{"compound": "PuScKBr6", "space_group": "P-31c, no. 163", "method": "r2SCAN+U", "formation energy relative to the convex hull [meV/atom]": 9, "crystal density [g/cc]": 4.09}
{"compound": "Y3Ir3In2Sn", "space_group": "Amm2", "method": "r2SCAN", "5p orbital population per In atom (occupied states)": 2.1, "band center ε_5p − EF of occupied In states [eV]": -2.88, "5s orbital population per Sn atom (occupied states)": 1.3, "band center ε_5s − EF of occupied Sn states [eV]": -8.11, "5p orbital population per Sn atom (occupied states)": 2.7, "band center ε_5p − EF of occupied Sn states [eV]": -3.37}
{"compound": "AlAgIrNb", "space_group": "F-43m, no. 216", "method": "HSE06", "lowest optical phonon frequency at Γ (imaginary shown as negative) [cm⁻¹]": 98.60}
{"compound": "hexagonal Pd2As", "method": "r2SCAN", "C11 [GPa]": 182, "C12 [GPa]": 163, "C13 [GPa]": 135, "C33 [GPa]": 162, "C44 [GPa]": 19.0}
{"compound": "Ti2NiIn", "space_group": "P4/mmm", "method": "r2SCAN", "remark": "metallic, and in good metals electrons carry most of the heat", "B/G": 2.20, "longitudinal wave speed cL [km s⁻¹]": 5.32, "vt [km s⁻¹]": 2.83, "average sound velocity [km s⁻¹]": 3.16, "Debye temperature [K]": 372, "minimum lattice thermal conductivity [W/(m K)]": 0.95}
{"compound": "Co2Zr8N", "space_group": "C2/m, no. 12", "method": "r2SCAN", "remark": "metallic, and in good metals electrons carry most of the heat", "B/G": 2.14, "longitudinal wave speed cL [km s⁻¹]": 5.17, "vt [km s⁻¹]": 2.77, "average sound velocity [km s⁻¹]": 3.10, "Debye temperature [K]": 346, "minimum lattice thermal conductivity [W/(m K)]": 0.84}
{"compound": "ZrCs2Se3", "space_group": "Cmcm, no. 63", "system": "mobile holes (h⁺)", "method": "r2SCAN+SOC", "(S²σ/τ)_max at T = 300 K [×10¹⁰ W/(m K² s)]": 16, "(S²σ/τ)_max at T = 600 K [×10¹⁰ W/(m K² s)]": 31, "(S²σ/τ)_max at T = 900 K [×10¹⁰ W/(m K² s)]": 40}
{"compound": "AlLa5Se4", "space_group": "I4/m, no. 87", "method": "r2SCAN+rVV10", "4p orbital population per Se atom (occupied states)": 4.5, "band center ε_4p − EF of occupied Se states [eV]": -4.18}